Calculated properties

formula	space group	method	result
WTiTe4	Cm	rev-vdW-DF2	unit-cell volume 310.1 Å³; number of atoms in the cell 12
wurtzite-derived Mg₂N₃Sb	-	DFT-PBEsol	unit-cell volume (24 atoms) 324.8 Å³; volume per atom 13.54 Å³
hafnium tantalum silicide (HfTa₅Si₄)	No. 83	optPBE-vdW	unit-cell volume 163.1 Å³; number of atoms in the cell 10; volume per atom 16.31 Å³
Hf3WN6	P-31c	DFT (r2SCAN)	unit-cell volume 247.8 Å³; number of atoms in the cell 20
Na2MgRh2O6	C2/m	DFT (r2SCAN)	unit-cell volume (Z = 2) 252.8 Å³
Ba3Mn2PtO9	R-3m	r2SCAN+U	unit-cell volume (hexagonal axes, 45 atoms) 605.7 Å³
Eu₂Ge₂OS₆Zn	No. 113	HSEsol	unit-cell volume 530.4 Å³; number of atoms in the cell 24; volume per atom 22.10 Å³
AsCa₂La₄NSn₂	No. 139	SevenNet-l3i5 (machine-learned potential)	unit-cell volume 599.8 Å³; number of atoms in the cell 20; volume per atom 29.99 Å³
LaAu2	Cmmm	BEEF-vdW	unit-cell volume (6 atoms) 151.0 Å³
LaLuO3	Pnma	DFT (r2SCAN)	unit-cell volume (20 atoms) 292.6 Å³
strontium lutetium copper telluride (SrLuCuTe₃)	No. 63	DFT (r2SCAN)	unit-cell volume (Z = 4) 700.6 Å³
SrLa5ZnW2O13Cl5	P-1	r2SCAN+rVV10	unit-cell volume (54 atoms) 833.2 Å³
magnesium iridium hydride (Mg₃Ir₂H₁₂)	No. 8	DFT (r2SCAN)	unit-cell volume 291.4 Å³; number of atoms in the cell 34
FeN	I4/mmm	DFT-PBEsol	unit-cell volume 32.31 Å³; number of formula units Z 2; volume per atom 8.076 Å³
Cr₂O₆SbTl₃	No. 12	PBE+U	unit-cell volume (24 atoms) 390.5 Å³
rubidium scandium bismuth sulfide (Rb₂Sc₂Bi₂S)	No. 139	DFT (r2SCAN)	unit-cell volume (Z = 2) 467.6 Å³; volume per atom 33.40 Å³